Computed values

| crystal | symmetry | method | remark | result |
|---|---|---|---|---|
| Cs<sub>2</sub>FeH<sub>4</sub> | I4/mmm | DFT (LDA) | - | unit cell volume 299.1 Å³; number of atoms in the cell 14; volume per atom 21.36 Å³ |
| C18H8N4O2 | C2/m | rVV10 | - | volume of the unit cell (64 atoms) 613.6 Å³; volume per atom 9.587 Å³ |
| Mo<sub>2</sub>RhAg<sub>5</sub> | Amm2 | DFT-PBEsol | - | volume of the conventional unit cell 255.0 Å³; number of formula units Z 2; volume per atom 15.94 Å³ |
| Cd<sub>2</sub>ZnF<sub>6</sub> | P-3m1 | PET-MAD-S 1.6 (machine-learned potential) | - | unit-cell volume (Z = 1) 103.0 Å³ |
| MgGa<sub>2</sub>Te<sub>4</sub> | R-3m | r2SCAN+D3(BJ) | - | unit cell volume (hexagonal axes, 21 atoms) 643.9 Å³; volume per atom 30.66 Å³ |
| MgZnTe2O8 | P2 | CHGNet 0.3.0 (machine-learned potential) | - | volume of the unit cell 138.2 Å³; number of atoms in the cell 12 |
| Li<sub>8</sub>PNH<sub>2</sub> | I-4 | PET-MAD-S 1.6 (machine-learned potential) | - | volume of the unit cell (Z = 2) 289.7 Å³; volume per atom 12.07 Å³ |
| NaNi<sub>2</sub>CoO<sub>6</sub> | I4<sub>1</sub>/amd | r2SCAN+U+rVV10 | - | conventional cell volume (80 atoms) 803.2 Å³ |
| Mg<sub>3</sub>Ni<sub>2</sub>Ga | Fd-3m | DFT-r2SCAN | - | volume of the conventional unit cell 1487 Å³; number of atoms in the cell 96; volume per atom 15.49 Å³ |
| CuRh2O6 | Pnnm | DFT-r2SCAN | - | unit cell volume (18 atoms) 182.5 Å³ |
| tetragonal BaC<sub>2</sub> | - | vdW-DF2 | - | unit cell volume 145.2 Å³; number of formula units Z 2 |
| MgOs<sub>2</sub>Si | Fm-3m | DFT-PBE | - | conventional cell volume 218.6 Å³; number of atoms in the cell 16 |
| CoNi<sub>3</sub> | I4/mmm | DFT-PBEsol | - | cell volume 82.92 Å³; number of formula units Z 2 |
| V<sub>2</sub>CrB<sub>2</sub> | P4/mbm | DFT-r2SCAN | - | volume of the conventional unit cell (Z = 2) 94.40 Å³ |
| Se | P3<sub>1</sub>21 | r2SCAN+rVV10 | doubtful: it relaxed to a cell whose proportions differ from the given one's by over 8% | cell volume (3 atoms) 80.47 Å³ |
| FeWO<sub>4</sub> | Cmmm | r2SCAN+U | - | volume of the unit cell 131.4 Å³; number of formula units Z 2; volume per atom 10.95 Å³ |
| ordered SnSe<sub>0.2</sub>Te<sub>0.8</sub> | R-3m | DFT-r2SCAN | - | cell volume V (hexagonal axes) 936.9 Å³; number of atoms in the cell 30; volume per atom 31.23 Å³ |
| MgCdZnTe3 | Imm2 | AM05 | - | unit cell volume (Z = 2) 386.3 Å³ |
| TiGa2 | I4/mmm | DFT-PBEsol | - | volume of the unit cell 94.65 Å³; number of atoms in the cell 6 |
| BeP2O6 | I-42m | DFT-PBE | - | cell volume V 577.4 Å³; number of formula units Z 4; volume per atom 16.04 Å³ |
| Hf<sub>2</sub>Ti<sub>2</sub>Cr<sub>3</sub>N<sub>7</sub> | R3m | MACE-MPA-0 (machine-learned potential) | - | unit cell volume (hexagonal axes, 42 atoms) 404.3 Å³ |
| kotulskite (PdTe) | P63/mmc | r2SCAN-L | - | unit cell volume (Z = 2) 88.45 Å³ |
| Ba<sub>3</sub>Os<sub>2</sub>O<sub>7</sub> | I4/mmm | r2SCAN+rVV10 | - | volume of the conventional unit cell 344.2 Å³; number of atoms in the cell 24 |
| BaCaAg<sub>2</sub>As<sub>2</sub> | C2/m | DFT-r2SCAN | - | volume of the conventional unit cell 298.4 Å³; number of formula units Z 2 |
| inverse spinel MgFe<sub>2</sub>O<sub>4</sub> | Imma | DFT-PBEsol | - | conventional cell volume 283.6 Å³; number of formula units Z 4 |
| 36R-ZnS | - | DFT-PBEsol | - | cell volume (hexagonal axes, 72 atoms) 1379 Å³ |
| Ir<sub>2</sub>CoGa | P4/mmm | DFT-r2SCAN | not the ground state; doubtful | cell volume V 54.14 Å³; number of atoms in the cell 4; volume per atom 13.53 Å³ |
| Mg2CdZnO4 | Cm | r2SCAN+D3(BJ)-ATM | - | unit cell volume (16 atoms) 203.9 Å³ |
| RuIr<sub>3</sub>Ni<sub>2</sub>Si<sub>3</sub> | P3m1 | PET-OMAD-S (machine-learned potential) | - | volume of the conventional unit cell (Z = 1) 126.3 Å³ |
| SrMgAl2Si2 | P-3m1 | vdW-DF2 | - | unit-cell volume (6 atoms) 132.1 Å³; volume per atom 22.02 Å³ |
| Mg3Hg2Se5 | I-4m2 | DFT-HSE06 | - | unit cell volume 551.7 Å³; number of formula units Z 2 |
| BiMg<sub>2</sub>O<sub>4</sub> | Fd-3m | DFT-r2SCAN | - | volume of the unit cell 689.9 Å³; number of formula units Z 8; volume per atom 12.32 Å³ |